crystal; space group; case; method; remark; result
Zn4P6ON12; I-43m; Zn on N's site, in equilibrium with the phases into which the crystal would decompose; r²SCAN with HSE06 band edges; further charges may be stable; formation energy with the Fermi level at midgap 4.69 eV
Ni3Pd3Ge2Si; P-62m, No. 189; -; r²SCAN; -; "Bader partial charge averaged over Ni sites -0.09 e; Bader partial charge averaged over Pd sites -0.29 e; Bader partial charge averaged over Ge sites 0.27 e; Bader partial charge averaged over Si sites 0.60 e"